Computed values

[r2SCAN + SOC] tetragonal NaMgAs (No. 129), holes: 900 K Seebeck coefficient when doped to 1e+18 carriers per cubic centimeter = 744 μV/K, 900 K Seebeck coefficient when doped to 1e+19 carriers per cubic centimeter = 546 μV/K, 900 K Seebeck coefficient when doped to 1e+20 carriers per cubic centimeter = 349 μV/K, 900 K Seebeck coefficient when doped to 1e+21 carriers per cubic centimeter = 165 μV/K
[HSE06] O interstitial at the WSi₂/Si interface with WSi₂(110) ∥ Si(001), incorporated dose: 1.12x10^14 at/cm2 (remark: another sort of site lies lower; an idealized interface; the same calculation in r2SCAN failed its lab check): ΦBn = 0.86 eV, Schottky barrier height for holes = 0.29 eV
[r2SCAN] Gd3Pd2 (P21/c): shortest Pd–Pd bond length = 2.87 Å, minimum gadolinium–palladium bond distance d_min = 2.94 Å
[r2SCAN+rVV10] hexagonal Th₅Bi₃ (No. 193), (0001) facet, top layer 2 Th, then Th₃Bi₃: WF = 3.15 eV